First-principles data

r²SCAN+rVV10 predicts that In3TaF6 (space group P-31m) has a unit-cell volume (Z = 1) of 192.7 Å³ and a volume per atom of 19.27 Å³.
HSE06 predicts that triclinic Sn2InCu3Au3Pd3 (space group P-1) has a unit cell volume (12 atoms) of 195.9 Å³.
r²SCAN+rVV10 gives rhombohedral Hf2Te5 (space group R-3m) a unit cell volume (hexagonal axes, Z = 3) of 670.1 Å³.
SevenNet-0 (machine-learned potential) gives cubic Al4CdY (space group F-43m) a unit-cell volume of 475.0 Å³ and a number of atoms in the cell of 24.
PBEsol gives Cu6Hf2TaAs6 (space group P-31m) a unit cell volume (15 atoms) of 244.9 Å³.
r2SCAN predicts that tetragonal HgRhLi (space group I4mm) has a unit cell volume (Z = 2) of 92.28 Å³.
r²SCAN+rVV10 predicts that Cd3In4Cl10 (space group I4/mmm) has a unit-cell volume (34 atoms) of 949.3 Å³.
revTPSS predicts that fcc Ir (space group Fm-3m) has a unit cell volume of 56.29 Å³ and a number of atoms in the cell of 4.
CHGNet 0.3.0 (machine-learned potential) gives CrVP2 (space group Imm2) (remark: doubtful: it relaxed to a cell whose proportions differ from the given one's by over 8%) a conventional cell volume (8 atoms) of 101.4 Å³.
PBE predicts that rhombohedral NbTaNa2O6 (space group R3m) has a conventional cell volume (hexagonal axes) of 379.7 Å³ and a number of formula units Z of 3.
r2SCAN gives monoclinic Mo2HfO5 (space group C2/c) a cell volume V (Z = 4) of 368.3 Å³ and a volume per atom of 11.51 Å³.
r2SCAN gives Ag5Cu2Au (space group P1) a cell volume V (16 atoms) of 256.1 Å³.